DFT results

According to DFT-r2SCAN, Sc4In (I4/mmm) has an average QTAIM charge of In of -1.50 e. At the r2SCAN+rVV10 level, P42/mnm MgF2(101) on Fdd2 PtF4(010) shows a separation work of 0.452 J/m^2, a minimum atom–atom distance between film and substrate of 1.96 Å and an interface dipole potential of -3.60 eV. At the DFT-r2SCAN level, Co2PdSn2 (I4/mmm) shows a highest magnetic moment on any atom of 1.80 μ_B, a volume magnetization μ_0M of 0.46 T, a modulus of the electron spin polarization P(E_F) of 57 % and a magnetic energy difference ΔE = E_other − E_FM (lowest-energy other order) of 7 meV per magnetic atom. According to DFT-r2SCAN, MgZnSn2Se3Te (Cm) has a formation energy from the elements of -0.62 eV per atom. At the DFT-r2SCAN level, Zn3AsP (P21/m) shows a formation energy from the elements of -0.16 eV per atom. According to DFT-PBEsol, Ca3LaGe2 (Pmc21) (remark: without LO-TO splitting) has a highest phonon wavenumber at q = 0 (without LO–TO splitting) of 217 cm⁻¹. At the OFR2 level, CrVZrN3 (P3m1) (-0.75% biaxial strain in the (0001) plane) (remark: doubtful) shows a magnetization M of 0.23 Bohr magnetons per atom. According to DFT-r2SCAN, Y2Au3Sn2 (R-3m) has a width of the hyperbolic frequency range of 0.00 eV and a mean interband ε″ (800–2500 nm) of 39. According to r2SCAN+rVV10, CuPd(110) deposited on YVO4(100) (remark: this method failed a lab check: a work of adhesion's change between two substrates) has an ideal work of separation (W_sep) of 0.90 J/m^2, a work of adhesion (capped at twice the metal surface energy) of 0.90 J/m^2 and a wetting angle of 123 deg. At the DFT-r2SCAN level, W3Mo13 (Amm2) shows a DOS at the Fermi level of 0.48 per eV per atom. According to DFT-r2SCAN, K2Hg2O2(O2) (Cmmm) has a magnetization M of 0.00 Bohr magnetons per atom. At the DFT-HSE06 level, substitutional O on the N site (O(N)) in Ga27As26N (P1) shows a (1+/0) defect level above the top of the valence band of 0.87 eV, a donor ionization energy (1+/0) of 0.19 eV, an acceptor ionization energy (0/1-) of 0.91 eV and a (0/1-) defect level below the bottom of the conduction band of 0.16 eV. According to r2SCAN+U, rhombohedral FeF3 (R-3c) has a highest magnetic moment on any atom of 4.08 μ_B, a volume magnetization μ_0M of 0.00 T and a magnetic energy difference ΔE = E_other − E_FM (lowest-energy other order) of -135 meV per magnetic atom. Measurements on it find an ordered moment of 4.45 μB (rhombohedral, for Fe, neutron diffraction) and a saturation magnetisation of 0.004 T (300 K, weak net moment of antiferromagnet). According to DFT-r2SCAN, Pd2RhO6 (P4_2/mnm) has a partial DOS of Pd 4d states at E_F per eV and Pd atom of 0.52, a partial DOS of Rh 4d states at E_F per eV and Rh atom of 0.69 and a partial DOS of O 2p states at E_F per eV and O atom of 0.23. At the r2SCAN+U level, K6AlVO6 (Cm) shows a bulk modulus of 45 GPa. At the EAM (force field) level, CsCl-type PdAl (+2.4% equibiaxial strain in (001), other strain components zero) shows a minimum optical phonon frequency ω_min at the Γ point (imaginary modes negative) of 193.5 cm⁻¹. At the DFT-r2SCAN level, Mn4Fe3NiGe4 (Imm2) shows a density of electronic states g(E) within roughly 0.4 eV on either side of the Fermi level of 0.478 states/eV per atom, a spin polarization ratio near the Fermi energy of -24.72 % and a maximum spin magnetic moment on a single atom of 3.617 μ_B. At the PBEsol+DMFT level, Ti2AlN (P6_3/mmc) shows a highest long-lived on-site d-electron moment in the paramagnetic (PM) phase of 0.089 μ_B, a maximum equal-time d-shell moment of 1.554 μ_B and a quasiparticle mass enhancement 1/Z of 1.165. According to DFT-HSE06, Cs4Hg3Cl10 (I4/mmm) has a computed band gap E_g of 1.05 eV. According to WC, aluminium sulphide (Al2S3) (I4_1md) (remark: doubtful: it includes the strain energy of another functional's geometry) has a formation energy from the elements of -1.06 eV per atom. Experiment gives Al2S3 (P61) a formation enthalpy of -724 kJ/mol (single crystal, 298 K). According to r2SCAN+rVV10 with HSE06 band edges, AlTi4N3(0001) [P6_3/mmc] on a Ba5Ta4O15(0001) [P-3m1] substrate (remark: this method failed a lab check: a barrier's change between two metals on one substrate) has a Schottky barrier Φ_n of 0.37 eV and a Schottky barrier Φ_p of 3.98 eV. According to r2SCAN+U and HSE06, Ca2GaMoO6 (P2_1/c) has a strongest infrared line wavenumber of 216 cm⁻¹, an integrated intensity of the strongest infrared absorption band of 1469 km/mol, a combined IR intensity of all vibrational modes of 11658 km/mol and a highest infrared-active longitudinal optical mode frequency of 781 cm⁻¹. According to DFT-r2SCAN, Y3GaC (Pm-3m) has a rigidity modulus of 71.2 GPa, a Young's modulus of 167 GPa, a transverse contraction ratio of 0.17, a ρ_calc of 5.06 g/cm³, a K of 84.1 GPa and an elastic anisotropy (universal index) of 0.07. According to DFT-r2SCAN, Er3Ni7B2 (P6_3/mmc) has a width of the hyperbolic frequency range of 0.00 eV and a mean interband ε″ (800–2500 nm) of 46. According to DFT-r2SCAN, BaVN3 (Cmcm) has a formation energy from the elements of -0.99 eV per atom. At the DFT-HSE06 level, C14H12BrN5O2 (P-1) shows a computed minimum direct energy gap of 2.99 eV and a computed band gap in the presence of spin-orbit coupling of 2.99 eV. According to DFT-r2SCAN, Mg5MoRh6 (Immm) has a Bader volume averaged over Mg sites of 5.1 Å^3, a Bader volume averaged over Mo sites of 13.8 Å^3 and a Bader volume averaged over Rh sites of 22.9 Å^3. According to PET-OMAD-S (machine-learned potential), InGa5Al2Sb8 (R3m) has an elastic modulus C44 of 22.17 GPa, a ν (Hill average) of 0.272, an empirical-model Hv of 3.785 GPa, a polycrystalline longitudinal sound velocity of 3.902 km s⁻¹, an aggregate shear-wave velocity V_S of 2.183 km s⁻¹ and a Debye temperature Θ_D from the average sound velocity of 234.3 K. According to DFT-r2SCAN, K2Ni2PuS4 (C2/m) has a normalized first moment of the occupied Pu 5f projected density of states about E_F of -1.08 eV, a sulfur 3p occupation number per atom of 4.8 and a normalized first moment of the occupied S 3p projected density of states about E_F of -3.69 eV. According to r2SCAN+rVV10, chalcopyrite BeSnAs2 (temperature: 300) has a lattice contribution to the c-axis thermal conductivity at 300 K from Boltzmann transport theory at the r2SCAN level of 22.75 W/mK. According to vdW-DF-C09, VMoCu10 (C2/m) has a magnetization M of 0.15 Bohr magnetons per atom. According to DFT-r2SCAN, YVIr2Sb2 (Pmn21) has a formation energy from the elements of -0.76 eV per atom.